{"compound": "AlNbO4", "space_group": "P2/c", "method": "r2SCAN", "remark": "doubtful", "directionally averaged hole effective mass (harmonic mean) [m_0]": 2.017}